r2SCAN gives FrGa3 in I-4m2 an elastic constant (C11) of 79.7 GPa, an elastic constant (C12) of 7.6 GPa, an elastic constant (C13) of 11.3 GPa, an elastic constant (C33) of 88.6 GPa, an elastic constant (C44) of 30.0 GPa and an elastic constant (C66) of 17.9 GPa.
r2SCAN gives tetragonal CaGe₂MnPd in I4̄m2 an elastic constant (C11) of 142 GPa, an elastic constant (C12) of 45.7 GPa, an elastic constant (C13) of 60.9 GPa, an elastic constant (C33) of 160 GPa, an elastic constant (C44) of 51.8 GPa and an elastic constant (C66) of 41.7 GPa.
r2SCAN gives hexagonal AuLiSn in P6₃/mmc an elastic constant (C11) of 123 GPa, an elastic constant (C12) of 83.6 GPa, an elastic constant (C13) of 29.9 GPa, an elastic constant (C33) of 109 GPa and an elastic constant (C44) of 8.3 GPa.
r2SCAN gives BaAgScS3 in P21/m an elastic constant (C46) of 1.0 GPa.
r2SCAN predicts that PtCu2Au8 in C2/m has an elastic constant (C46) of 6.0 GPa.
r2SCAN+U predicts that monoclinic AgNiO₆Pd₂ in C2/m has an elastic constant (C46) of -1.3 GPa.
r2SCAN predicts that tetragonal MgPd₂Ti in P4/mmm has an elastic constant (C11) of 118 GPa, an elastic constant (C12) of 105 GPa, an elastic constant (C13) of 96.3 GPa, an elastic constant (C33) of 133 GPa, an elastic constant (C44) of 54.0 GPa and an elastic constant (C66) of 61.8 GPa.
r2SCAN+U gives hexagonal Cs₂F₆FeNa an elastic constant (C11) of 65.2 GPa, an elastic constant (C12) of 25.6 GPa, an elastic constant (C13) of 24.3 GPa, an elastic constant (C33) of 69.8 GPa, an elastic constant (C44) of 18.3 GPa and an elastic constant (C14) of -2.4 GPa.
r2SCAN gives monoclinic In₃La₂Ni₂ in C2/m an elastic constant (C44) of 46.1 GPa, an elastic constant (C55) of 30.1 GPa, an elastic constant (C66) of 30.0 GPa, an elastic constant (C15) of 8.2 GPa, an elastic constant (C25) of -0.6 GPa and an elastic constant (C35) of 4.4 GPa.
r2SCAN predicts that CsB9H14 in P-1 has an elastic constant (C44) of 6.8 GPa, an elastic constant (C55) of 2.5 GPa, an elastic constant (C66) of 5.2 GPa, an elastic constant (C14) of 0.3 GPa, an elastic constant (C15) of 2.4 GPa and an elastic constant (C16) of 0.3 GPa.
r2SCAN gives Ta3GeC in Cmcm an elastic constant (C44) of 105 GPa, an elastic constant (C55) of 141 GPa and an elastic constant (C66) of 173 GPa.
r2SCAN predicts that tetragonal Ag₂Au₂La in I4/mmm has an elastic constant (C11) of 102 GPa, an elastic constant (C12) of 88.1 GPa, an elastic constant (C13) of 76.5 GPa, an elastic constant (C33) of 133 GPa, an elastic constant (C44) of 28.4 GPa and an elastic constant (C66) of 38.4 GPa.
r2SCAN+rVV10 gives K2NaInBi2 in Ibam an elastic constant (C44) of 7.1 GPa, an elastic constant (C55) of 16.1 GPa and an elastic constant (C66) of 9.0 GPa.
r2SCAN predicts that triclinic BBeLiO₃ in P1̄ has an elastic constant (C24) of -25.8 GPa, an elastic constant (C25) of -7.7 GPa, an elastic constant (C26) of 18.4 GPa, an elastic constant (C34) of -6.8 GPa, an elastic constant (C35) of 9.1 GPa and an elastic constant (C36) of -0.3 GPa.
r2SCAN+U predicts that triclinic Fe₂O₄Y in P1̄ has an elastic constant (C44) of 70.8 GPa, an elastic constant (C55) of 58.4 GPa, an elastic constant (C66) of 53.1 GPa, an elastic constant (C14) of -2.4 GPa, an elastic constant (C15) of 0.0 GPa and an elastic constant (C16) of -3.0 GPa.
r2SCAN gives La2CuZnO6 in R-3 an elastic constant (C11) of 220 GPa, an elastic constant (C12) of 137 GPa, an elastic constant (C33) of 262 GPa and an elastic constant (C44) of 64.5 GPa.
r2SCAN predicts that Ag3Au2Zn in Cmmm has an elastic constant (C44) of 33.1 GPa, an elastic constant (C55) of 38.1 GPa and an elastic constant (C66) of 51.7 GPa.
r2SCAN+rVV10 predicts that Ca12Bi4PN3 in Im-3m has an elastic constant (C11) of 124 GPa, an elastic constant (C12) of 20.2 GPa and an elastic constant (C44) of 41.9 GPa.
r2SCAN+rVV10 gives orthorhombic AsSmTe in Pnma an elastic constant (C11) of 123 GPa, an elastic constant (C12) of 53.7 GPa, an elastic constant (C13) of 39.7 GPa, an elastic constant (C22) of 130 GPa, an elastic constant (C23) of 36.9 GPa and an elastic constant (C33) of 123 GPa.
r2SCAN predicts that LaAgO2 in R-3m has an elastic constant (C11) of 151 GPa, an elastic constant (C12) of 63.5 GPa, an elastic constant (C13) of 69.7 GPa, an elastic constant (C33) of 191 GPa, an elastic constant (C44) of 7.6 GPa and an elastic constant (C14) of -1.8 GPa.
r2SCAN predicts that monoclinic Pd₄Pt₃Zr₂ in C2/m has an elastic constant (C44) of 103 GPa, an elastic constant (C55) of 70.8 GPa, an elastic constant (C66) of 90.6 GPa, an elastic constant (C15) of 22.4 GPa, an elastic constant (C25) of 9.4 GPa and an elastic constant (C35) of -26.6 GPa.
r2SCAN+U gives triclinic FeO₁₂Sb₄ in P1 an elastic constant (C24) of 13.8 GPa, an elastic constant (C25) of -1.8 GPa, an elastic constant (C26) of 0.4 GPa, an elastic constant (C34) of 17.4 GPa, an elastic constant (C35) of -0.1 GPa and an elastic constant (C36) of 6.6 GPa.
r2SCAN gives tetragonal Mo₃W₂ in I4/mmm an elastic constant (C11) of 519 GPa, an elastic constant (C12) of 180 GPa, an elastic constant (C13) of 178 GPa, an elastic constant (C33) of 520 GPa, an elastic constant (C44) of 124 GPa and an elastic constant (C66) of 124 GPa.
r2SCAN+rVV10 gives KSeCN in P21/c an elastic constant (C44) of 8.2 GPa, an elastic constant (C55) of 14.6 GPa, an elastic constant (C66) of 6.8 GPa, an elastic constant (C15) of -3.3 GPa, an elastic constant (C25) of -6.8 GPa and an elastic constant (C35) of -3.5 GPa.
r2SCAN predicts that Y3IrO7 in Cmcm has an elastic constant (C44) of 88.9 GPa, an elastic constant (C55) of 84.8 GPa and an elastic constant (C66) of 29.5 GPa.
r2SCAN gives monoclinic Ca₂N₅W₂ in C2/m an elastic constant (C44) of 65.9 GPa, an elastic constant (C55) of 65.7 GPa, an elastic constant (C66) of 49.6 GPa, an elastic constant (C15) of 14.1 GPa, an elastic constant (C25) of 12.9 GPa and an elastic constant (C35) of -0.5 GPa.
r2SCAN predicts that monoclinic BaPtSn in C2/m has an elastic constant (C44) of 20.2 GPa, an elastic constant (C55) of 14.2 GPa, an elastic constant (C66) of 29.3 GPa, an elastic constant (C15) of 14.5 GPa, an elastic constant (C25) of 12.1 GPa and an elastic constant (C35) of -1.4 GPa.
r2SCAN predicts that Sc5O5N in C2/m has an elastic constant (C44) of 95.4 GPa, an elastic constant (C55) of 125 GPa, an elastic constant (C66) of 107 GPa, an elastic constant (C15) of -13.0 GPa, an elastic constant (C25) of 9.1 GPa and an elastic constant (C35) of 19.9 GPa.
r2SCAN+U predicts that Ag2CrF6 in P-1 has an elastic constant (C11) of 53.9 GPa, an elastic constant (C12) of 34.5 GPa, an elastic constant (C13) of 33.5 GPa, an elastic constant (C22) of 51.6 GPa, an elastic constant (C23) of 36.7 GPa and an elastic constant (C33) of 84.0 GPa.
r2SCAN predicts that monoclinic BNi₂Zn in C2/m has an elastic constant (C46) of -3.9 GPa.
r2SCAN gives SrAgGe in Imm2 an elastic constant (C11) of 120 GPa, an elastic constant (C12) of 27.1 GPa, an elastic constant (C13) of 37.2 GPa, an elastic constant (C22) of 74.7 GPa, an elastic constant (C23) of 32.4 GPa and an elastic constant (C33) of 98.8 GPa.
r2SCAN predicts that orthorhombic B₄Co₆HfLa in Pmmm has an elastic constant (C11) of 331 GPa, an elastic constant (C12) of 155 GPa, an elastic constant (C13) of 154 GPa, an elastic constant (C22) of 398 GPa, an elastic constant (C23) of 99.7 GPa and an elastic constant (C33) of 406 GPa.